Calculated properties

Q: What does r²SCAN+rVV10 give for GaAs(100) with a NaN3(01-12) overlayer?
A: The W_sep is 0.380 J/m^2, the shortest film–substrate distance is 2.23 Å and the interface dipole is -1.41 eV.